First-principles data

r2SCAN+SOC run on orthorhombic CuInZrSe₃ (Cmcm), negative charge carriers (e⁻) (remark: The undoped crystal's own electrons and holes change the coefficient by 10 μV/K or more up to 10¹⁹ per cm³ at 600 K and up to 10²⁰ at 900 K, and the second set's often at heavier doping and lower temperature too. Those values hang on the gap, and on giving electrons and holes the same relaxation time. r2SCAN usually makes a gap too narrow. HSE06 gives these bands a gap of 0.78 eV) finished: Seebeck coefficient at 900 K and a carrier concentration of 1e+18 cm⁻³ = -30 μV K⁻¹, Seebeck coefficient at 900 K and a carrier concentration of 1e+19 cm⁻³ = -152 μV K⁻¹, Seebeck coefficient at 900 K and a carrier concentration of 1e+20 cm⁻³ = -288 μV K⁻¹, Seebeck coefficient at 900 K and a carrier concentration of 1e+21 cm⁻³ = -114 μV K⁻¹
HSE06+SOC run on trigonal ZrW₂O₈ (P-3m1), valence-band holes finished: Seebeck coefficient at 900 K and a carrier concentration of 1e+18 cm⁻³ = 882 μV K⁻¹, Seebeck coefficient at 900 K and a carrier concentration of 1e+19 cm⁻³ = 684 μV K⁻¹, Seebeck coefficient at 900 K and a carrier concentration of 1e+20 cm⁻³ = 485 μV K⁻¹, Seebeck coefficient at 900 K and a carrier concentration of 1e+21 cm⁻³ = 287 μV K⁻¹
HSE06+SOC run on monoclinic Rb₃TlO₃ (P2₁/c), valence-band holes (remark: The holes are so heavy that they may hop rather than move in bands, which the calculation assumes) finished: Seebeck coefficient at 900 K and a carrier concentration of 1e+18 cm⁻³ = 845 μV K⁻¹, Seebeck coefficient at 900 K and a carrier concentration of 1e+19 cm⁻³ = 647 μV K⁻¹, Seebeck coefficient at 900 K and a carrier concentration of 1e+20 cm⁻³ = 449 μV K⁻¹, Seebeck coefficient at 900 K and a carrier concentration of 1e+21 cm⁻³ = 252 μV K⁻¹
HSE06+SOC run on rhombohedral Sn₃S₄ (R-3m), valence-band holes finished: Seebeck coefficient at 900 K and a carrier concentration of 1e+18 cm⁻³ = 7 μV K⁻¹, Seebeck coefficient at 900 K and a carrier concentration of 1e+19 cm⁻³ = 7 μV K⁻¹, Seebeck coefficient at 900 K and a carrier concentration of 1e+20 cm⁻³ = 8 μV K⁻¹, Seebeck coefficient at 900 K and a carrier concentration of 1e+21 cm⁻³ = 16 μV K⁻¹
HSE06+SOC run on orthorhombic Ca₃Ga₅ (Cmcm), negative charge carriers (e⁻) finished: Seebeck coefficient at 900 K and a carrier concentration of 1e+18 cm⁻³ = 18 μV K⁻¹, Seebeck coefficient at 900 K and a carrier concentration of 1e+19 cm⁻³ = 18 μV K⁻¹, Seebeck coefficient at 900 K and a carrier concentration of 1e+21 cm⁻³ = 23 μV K⁻¹
r2SCAN+SOC run on NH4LiPO3F (P21/c), holes (remark: The holes are so heavy that they may hop rather than move in bands, which the calculation assumes) finished: Seebeck coefficient at 900 K and a carrier concentration of 1e+18 cm⁻³ = 888 μV K⁻¹, Seebeck coefficient at 900 K and a carrier concentration of 1e+19 cm⁻³ = 690 μV K⁻¹, Seebeck coefficient at 900 K and a carrier concentration of 1e+20 cm⁻³ = 491 μV K⁻¹, Seebeck coefficient at 900 K and a carrier concentration of 1e+21 cm⁻³ = 291 μV K⁻¹
r2SCAN+SOC run on orthorhombic Mg₂GeS₄ (Pnma), negative charge carriers (e⁻) finished: Seebeck coefficient at 900 K and a carrier concentration of 1e+18 cm⁻³ = -649 μV K⁻¹, Seebeck coefficient at 900 K and a carrier concentration of 1e+19 cm⁻³ = -451 μV K⁻¹, Seebeck coefficient at 900 K and a carrier concentration of 1e+20 cm⁻³ = -258 μV K⁻¹, Seebeck coefficient at 900 K and a carrier concentration of 1e+21 cm⁻³ = -89 μV K⁻¹
r2SCAN+SOC run on E-phase TiNiSi, negative charge carriers (e⁻) (remark: The undoped crystal's own electrons and holes change the coefficient by 10 μV/K or more up to 10²⁰ per cm³ at 300 K, up to 10²¹ at 600 K and up to 10²¹ at 900 K, and the second set's often at heavier doping and lower temperature too. Those values hang on the overlap, and on giving electrons and holes the same relaxation time. HSE06 gives these bands no gap) finished: Seebeck coefficient at 900 K and a carrier concentration of 1e+18 cm⁻³ = -32 μV K⁻¹, Seebeck coefficient at 900 K and a carrier concentration of 1e+19 cm⁻³ = -33 μV K⁻¹, Seebeck coefficient at 900 K and a carrier concentration of 1e+20 cm⁻³ = -36 μV K⁻¹, Seebeck coefficient at 900 K and a carrier concentration of 1e+21 cm⁻³ = -64 μV K⁻¹